Simulation summary

We ran r2SCAN on ilmenite NaSbO3 [R-3] (at 600 K) and found that its phonon thermal conductivity is 4.2 W/(m K), its isotopically pure κph is 4.2 W/(m K), its lattice thermal conductivity including grain-boundary scattering (100 nm grains) is 3.3 W/(m K), its lattice contribution to the thermal diffusivity is 1.4 mm²/s, its CV/V is 2.95 MJ/(m³ K) and its mode-heat-capacity-weighted average anharmonic linewidth as a percentage of frequency is 3.1.
When AgCuF6 [P312, No. 149] is calculated with r2SCAN and HSE06, the largest squared electromechanical coupling factor for thickness-shear vibration is 0.1 %, the maximum effective transverse piezoelectric stress constant of a clamped thin film is 0.07 C/m² and the maximum energy harvesting figure of merit is 0.09 GPa.
We ran r2SCAN+U on CrTi2(PO4)3 [C2/c, No. 15] (remark: has imaginary modes) and found that its lowest phonon frequency ω_min (imaginary shown as negative) is -294 cm^-1.
We ran r2SCAN on CsRh2As2 [I4/mmm, No. 139] and found that its electric field gradient Vzz at the As site is -6.37 10²¹ V/m², its As quadrupolar asymmetry parameter ηQ is 0.00, its nuclear quadrupole resonance frequency of arsenic-75 is 24.0 MHz and its nuclear quadrupole coupling constant (NQCC) of ⁷⁵As is 47.9 MHz.
When SnCl3F3Si [C2/m, No. 12] is calculated with LDA, the average volume per atom is 21.4 Å^3/atom.
We ran r2SCAN on Cu2InAlSeS3 [P1] (remark: signs depend on the cell's orientation) and found that its piezoelectric tensor component e21 is -0.06 C/m², its piezoelectric tensor component e22 is -0.04 C/m², its piezoelectric tensor component e23 is -0.03 C/m², its piezoelectric tensor component e24 is 0.00 C/m², its piezoelectric tensor component e25 is 0.18 C/m² and its piezoelectric tensor component e26 is 0.01 C/m².
When SrZrAs2 [P63/mmc, No. 194] is calculated with r2SCAN+rVV10, the ΔEf is -1.37 eV atom⁻¹.
When BaLu2Si3O10 [P21/m, No. 11] is calculated with r2SCAN, the distance to the convex hull is 0.0 meV per atom, the E_coh per atom is 6.75 eV atom⁻¹ and the calculated density is 5.75 g/cc.
We ran HSE06 on NaLiMoO4 [I-4, No. 82] and found that its theoretical direct band gap is 6.364 eV.
We ran r2SCAN on ZrRh2Pd [P4/mmm, No. 123] and found that its shear modulus of elasticity is 103 GPa, its Young's modulus of elasticity is 266 GPa, its Poisson's ratio is 0.29, its calculated density is 10.9 g/cc, its bulk modulus under hydrostatic loading is 215 GPa and its universal anisotropy index A^U is 0.41.
We ran r2SCAN+rVV10 on Pca21 ZrO2(100) on R-3m Sb2Te3(0001) and found that its work of separation (WoS) is 0.346 J/m2, its shortest nearest-neighbour distance across the interface is 3.08 angstrom and its interface dipole (ID) is 0.579 eV.
When CaTaIr2 [P4/mmm, No. 123] is calculated with r2SCAN, the C_abs/V of a small sphere in water (400–700 nm) is 12 μm²/μm³ and the C_abs/V of a small sphere in water (700–1350 nm) is 4.7 μm²/μm³.